Within MPB, on r²SCAN with the gap of HSE06, LaSiBO5 stillwellite (P31) is found to have a lower wavelength bound of a waveguide's anomalous-dispersion regime of 529 nm.